Calculated properties

CdCl2-type NiI2 (R-3m)
functional: vdW-DF-C09
remark: not the ground state
net moment: 1.93 μB per formula unit

monoclinic Cr2VTe6 (C2/m, No. 12)
functional: r²SCAN+rVV10
net moment: 0.00 μB per formula unit

monoclinic YGeO2(AsO4) (P2_1/m, No. 11)
functional: r²SCAN
net moment: 0.00 μB per formula unit

cubic RbCeRuH6 (F-43m, No. 216)
functional: r²SCAN
net moment: 1.00 μB per formula unit

monoclinic RhAl15Bi8As8 (C2, No. 5)
functional: r²SCAN+rVV10
net moment: 0.00 μB per formula unit

Al4Si2O8(OH)F3 (Pc)
functional: r²SCAN
net moment: 0.00 μB per formula unit

rhombohedral CaSnF6 (R-3, No. 148)
functional: r²SCAN+rVV10
net moment: 0.00 μB per formula unit

cubic RhSb3 (Im-3, No. 204)
functional: r²SCAN+rVV10
net moment: 0.00 μB per formula unit

monoclinic Bi3InSn2Se8 (C2/m, No. 12)
functional: r²SCAN+rVV10
net moment: 0.00 μB per formula unit

cubic MgV7O8 (Fm-3m, No. 225)
functional: r²SCAN
net moment: 0.00 μB per formula unit

monoclinic Sc2ZrAs2Se2 (P2_1/m, No. 11)
functional: r²SCAN
net moment: 0.00 μB per formula unit

monoclinic Fe3Pt (P2/m, No. 10)
functional: rev-vdW-DF2
remark: another spin order may be lower
net moment: 8.44 μB per formula unit

tetragonal Ba2LuSi2O6F3 (P4/mmm, No. 123)
functional: r²SCAN
net moment: 0.00 μB per formula unit

rhombohedral LiLa2AuO6 (R-3, No. 148)
functional: r²SCAN
net moment: 0.00 μB per formula unit

Fe5Si2Ge (I4/mmm)
functional: WC
remark: another spin order may be lower
net moment: 3.79 μB per formula unit

paramontroseite VO2 (Pnma)
functional: WC
net moment: 1.00 μB per formula unit